| Formula | Symmetry | Case | Theory | Remark | Result | experiment |
|---|---|---|---|---|---|---|
| NaZnP | P4/nmm | - | HSEsol | - | calculated bandgap 1.7 eV | - |
| BeZn2S2Se | P3m1 | - | rSCAN | doubtful: it includes the strain energy of another functional's geometry | formation enthalpy -1.0 eV per atom | - |
| CsTlI₄ | I4̄ | - | DFT (r2SCAN) | - | total magnetic moment per atom 0.0 μ_B/atom | - |
| ZrTaNb₂N₄ | P6̄m2 | - | PET-OMAD-S (machine-learned potential) | - | K_0 281 GPa | - |
| TlOs(SO₄)₂ | C2/m | - | DFT (r2SCAN) | - | total magnetic moment per atom 0.0 μ_B/atom | - |
| cuprite (cuprous oxide) | - | pressure: 16 GPa | hybrid DFT (HSE06) | - | calculated bandgap 1.3 eV | Cu2O (Pn-3m) at ambient pressure: band gap 2.2 eV (0 K) |
| Tl₃SeBr | Pnma | - | DFT (r2SCAN) | - | ρ 7.63 g cm⁻³; decomposition energy ΔE_d (compound minus competing phases) 18 meV per atom; cohesive energy of the solid 2.67 eV per atom | - |
| Ni3MnO4 | R-3m | - | PET-OMat, quasi-harmonic to first order (on a structure that the potential relaxed and DFT didn't) | - | average linear thermal expansion coefficient at 300 K (machine-learning potential) 11.2 ppm/°C; average linear CTE (300–1000 K, MLIP) 12.7 ppm/°C; Grüneisen γ (300 K, ML potential) 1.63; a-axis CTE at 300 K (MLIP) 9.0 ppm/°C; linear thermal expansivity parallel to b at T = 300 K (machine-learned force field) 9.0 ppm/°C; MLIP-predicted c-axis CTE at 300 K 15.7 ppm/°C | - |
| ScIrBi | F4̄3m | - | DFT (PBEsol) | - | electrical resistivity of a square nanowire 8 nm wide at 300 K 44.5 micro-ohm cm | - |
| Mg2TaO3F3 | Cm | - | DFT (r2SCAN) | - | formation enthalpy -3.4 eV per atom | - |
| wurtzite boron nitride | - | - | GW (G₀W₀@PBE) | - | calculated bandgap 6.9 eV | BN (hexagonal, P63/mmc): band gap 6.4 eV (approximate) |
| PdGeTeO6 | P312 | start: r²SCAN | spin-polarised G₀W₀@r2SCAN | - | energy of the lowest unoccupied d state above the CBM (G0W0 from r2SCAN) 0.00 eV | - |